Computed values

According to r2SCAN, GaCoFe2N [P4/mmm, #123] has an average Bader volume of Fe of 10.4 Å^3, an average Bader volume of Co of 10.8 Å^3, an average Bader volume of Ga of 14.1 Å^3 and an average Bader volume of N of 8.0 Å^3. At the r2SCAN level, V14MoIr [P4/mmm] shows an average Bader volume of V of 12.3 Å^3, an average Bader volume of Mo of 19.0 Å^3 and an average Bader volume of Ir of 22.4 Å^3. According to r2SCAN, Bi2Te4O11 [P21/c, #14] has an average Bader volume of Bi of 18.2 Å^3, an average Bader volume of Te of 17.7 Å^3 and an average Bader volume of O of 14.4 Å^3. At the r2SCAN level, Na4Au2SbAs [Amm2] shows an average Bader volume of Na of 10.4 Å^3, an average Bader volume of Au of 32.9 Å^3, an average Bader volume of Sb of 46.3 Å^3 and an average Bader volume of As of 38.9 Å^3. At the r2SCAN level, Au6Ca5 [Immm, #71] shows an average Bader volume of Ca of 14.0 Å^3 and an average Bader volume of Au of 35.2 Å^3. At the r2SCAN level, Cu12Sr [I4/mmm, #139] shows an average Bader volume of Sr of 16.6 Å^3 and an average Bader volume of Cu of 13.2 Å^3. At the r2SCAN level, MgPtAgZn [F-43m] shows an average Bader volume of Mg of 5.3 Å^3, an average Bader volume of Pt of 25.3 Å^3, an average Bader volume of Ag of 19.0 Å^3 and an average Bader volume of Zn of 12.5 Å^3. At the r²SCAN+rVV10 level, SrP [P-62m] shows an average Bader volume of Sr of 20.5 Å^3 and an average Bader volume of P of 35.7 Å^3. At the r2SCAN level, Al4NiSrSi2 [P4/mmm, #123] shows an average Bader volume of Sr of 17.6 Å^3, an average Bader volume of Ni of 30.8 Å^3, an average Bader volume of Al of 8.8 Å^3 and an average Bader volume of Si of 28.9 Å^3. According to r²SCAN+rVV10, GaKCs2Sb2 [Ibam, #72] has an average Bader volume of Cs of 44.0 Å^3, an average Bader volume of K of 22.5 Å^3, an average Bader volume of Ga of 20.5 Å^3 and an average Bader volume of Sb of 53.4 Å^3. According to r2SCAN, InBe2NaF8 [C2/m, #12] has an average Bader volume of Na of 9.1 Å^3, an average Bader volume of Be of 1.3 Å^3, an average Bader volume of In of 11.0 Å^3 and an average Bader volume of F of 16.0 Å^3. According to r2SCAN, Tb3Si2O6Cl5 [C2/m, #12] has an average Bader volume of Tb of 14.9 Å^3, an average Bader volume of Si of 2.7 Å^3, an average Bader volume of O of 16.0 Å^3 and an average Bader volume of Cl of 32.1 Å^3. According to r2SCAN, In3Pd2Ca3Ge [P-62m, #189] has an average Bader volume of Ca of 14.2 Å^3, an average Bader volume of Pd of 29.8 Å^3, an average Bader volume of In of 26.5 Å^3 and an average Bader volume of Ge of 26.0 Å^3. At the r²SCAN+rVV10 level, NaKAsSe3 [Cmcm, #63] shows an average Bader volume of K of 21.9 Å^3, an average Bader volume of Na of 9.7 Å^3, an average Bader volume of As of 19.9 Å^3 and an average Bader volume of Se of 39.5 Å^3. According to r²SCAN+rVV10, C15H11N3O3 [Cc, #9] has an average Bader volume of C of 10.8 Å^3, an average Bader volume of H of 5.4 Å^3, an average Bader volume of O of 16.3 Å^3 and an average Bader volume of N of 11.9 Å^3. At the r2SCAN level, AuLaSi [P-6m2, #187] shows an average Bader volume of La of 22.1 Å^3, an average Bader volume of Au of 27.3 Å^3 and an average Bader volume of Si of 20.9 Å^3. At the r2SCAN level, AgMo2Hf3 [P4/mmm, #123] shows an average Bader volume of Hf of 15.4 Å^3, an average Bader volume of Mo of 21.7 Å^3 and an average Bader volume of Ag of 22.9 Å^3. According to r2SCAN, BiLi2S3 [P-1, #2] has an average Bader volume of Li of 3.9 Å^3, an average Bader volume of Bi of 24.2 Å^3 and an average Bader volume of S of 32.9 Å^3. At the r²SCAN+rVV10 level, RbKIn2Cl8 [I-4] shows an average Bader volume of Rb of 26.5 Å^3, an average Bader volume of K of 21.1 Å^3, an average Bader volume of In of 16.1 Å^3 and an average Bader volume of Cl of 34.1 Å^3. According to r2SCAN, Sc5MgAg4 [P4/mmm] has an average Bader volume of Sc of 13.2 Å^3, an average Bader volume of Mg of 23.3 Å^3 and an average Bader volume of Ag of 29.1 Å^3. According to r²SCAN+U, ZnCoO5P [P-1, #2] has an average Bader volume of Zn of 9.6 Å^3, an average Bader volume of Co of 7.9 Å^3, an average Bader volume of P of 2.8 Å^3 and an average Bader volume of O of 13.3 Å^3. At the r²SCAN+rVV10 level, C17H14Cl2N2O2 [P-1, #2] shows an average Bader volume of C of 9.7 Å^3, an average Bader volume of H of 5.6 Å^3, an average Bader volume of O of 16.4 Å^3, an average Bader volume of N of 13.9 Å^3 and an average Bader volume of Cl of 29.0 Å^3. According to r²SCAN+U, SrCoP2O8 [C2/m, #12] has an average Bader volume of Sr of 17.3 Å^3, an average Bader volume of Co of 6.5 Å^3, an average Bader volume of P of 2.8 Å^3 and an average Bader volume of O of 14.1 Å^3. According to r2SCAN, Zn3RhCa2 [P63/mmc, #194] has an average Bader volume of Ca of 13.9 Å^3, an average Bader volume of Rh of 25.5 Å^3 and an average Bader volume of Zn of 19.5 Å^3. According to r²SCAN+rVV10, Th2TlNa3Te6 [C2/m, #12] has an average Bader volume of Na of 10.6 Å^3, an average Bader volume of Tl of 31.1 Å^3, an average Bader volume of Th of 24.4 Å^3 and an average Bader volume of Te of 49.5 Å^3. According to r²SCAN+rVV10, RaMgS2 [Pmmn] has an average Bader volume of Ra of 31.1 Å^3, an average Bader volume of Mg of 5.9 Å^3 and an average Bader volume of S of 34.3 Å^3. According to r2SCAN, PtNi2P [Cmcm, #63] has an average Bader volume of Ni of 9.7 Å^3, an average Bader volume of Pt of 16.8 Å^3 and an average Bader volume of P of 11.3 Å^3. At the r²SCAN+U level, PuLa2Rb3O6 [C2/m, #12] shows an average Bader volume of Rb of 25.0 Å^3, an average Bader volume of La of 19.4 Å^3, an average Bader volume of Pu of 19.2 Å^3 and an average Bader volume of O of 16.6 Å^3. According to r2SCAN, AuAg2PtBa8 [P2/m, #10] has an average Bader volume of Ba of 45.8 Å^3, an average Bader volume of Pt of 51.4 Å^3, an average Bader volume of Ag of 57.4 Å^3 and an average Bader volume of Au of 56.9 Å^3. At the r2SCAN level, HgNa2Ge2S6 [Cc, #9] shows an average Bader volume of Na of 10.7 Å^3, an average Bader volume of Hg of 24.1 Å^3, an average Bader volume of Ge of 12.6 Å^3 and an average Bader volume of S of 33.0 Å^3. At the r2SCAN level, face-centered cubic silver shows an average Bader volume of Ag of 17.3 Å^3. At the r2SCAN level, SnIn5Pd6 [Cmmm, #65] shows an average Bader volume of Pd of 18.5 Å^3, an average Bader volume of In of 16.5 Å^3 and an average Bader volume of Sn of 17.9 Å^3.